DFT results

r2SCAN, harmonic, at constant volume predicts that hexagonal Au₆Ag₉KRb₂ (P6/mmm, No. 191) has a r²SCAN-calculated harmonic lattice heat capacity C_v at 298 K of 439 J/(mol K).